DFT results

tetragonal Ba<sub>2</sub>Ca<sub>2</sub>Bi<sub>2</sub>S (I4/mmm)
functional: G0W0@r²SCAN (with r²SCAN's spin-orbit coupling added)
calculated lowest direct energy gap at the G0W0 level including spin–orbit interaction: 0.87 eV
calculated G₀W₀+SOC gap difference E<sub>g</sub>(direct) − E<sub>g</sub>(fundamental): 0.00 eV

trigonal Hg<sub>3</sub>AlAsSF<sub>4</sub> (P3m1)
functional: G0W0@r²SCAN (with r²SCAN's spin-orbit coupling added)
calculated lowest direct energy gap at the G0W0 level including spin–orbit interaction: 2.88 eV
calculated G₀W₀+SOC gap difference E<sub>g</sub>(direct) − E<sub>g</sub>(fundamental): 1.01 eV

Cd4OS3 (Pmn21)
functional: G0W0@r²SCAN (with r²SCAN's spin-orbit coupling added)
calculated lowest direct energy gap at the G0W0 level including spin–orbit interaction: 1.94 eV
calculated G₀W₀+SOC gap difference E<sub>g</sub>(direct) − E<sub>g</sub>(fundamental): 0.00 eV